Calculated properties

When alpha-tin monoselenide (Pnma, #62) is calculated with the single-layer tool (HSE06, on r2SCAN+rVV10's structure), the Eg (HSE06, freestanding monolayer) is 1.63 eV.